Calculated properties

With r2SCAN+D3(BJ), we obtain for C3H6N8 (P-1) (at 4 GPa) a maximum first-shell C–neighbour separation r_max of 1.384 Å and a relative volume variation of -11.71 %.